monoclinic Cu2ZnSiTe2S2 [C2]
functional: r2SCAN
hole polaron coupling constant α: 0.49
electron polaron coupling constant α: 0.21